Simulation summary

PET-MAD-S 1.6 (machine-learned potential) predicts that GeSi2C2Sn in P3m1 has a minimum optical phonon frequency ω<sub>min</sub> at the Γ point (imaginary modes negative) of 102.7 1/cm.
PET-OMAD-S (machine-learned potential) gives ordered MgHf<sub>0.5</sub>Zr<sub>1.5</sub>In<sub>3</sub> in I4mm (under an applied pressure of 3 GPa) a minimum optical phonon frequency ω<sub>min</sub> at the Γ point (imaginary modes negative) of 53.43 1/cm.
HSE06+D3(BJ) gives Sb<sub>3</sub>AsO<sub>4</sub>F<sub>4</sub> in P1 a minimum optical phonon frequency ω<sub>min</sub> at the Γ point (imaginary modes negative) of 65.68 1/cm.
PET-OMat-S+D3(BJ) (machine-learned potential) gives P2S in P21/m a minimum optical phonon frequency ω<sub>min</sub> at the Γ point (imaginary modes negative) of 110.7 1/cm.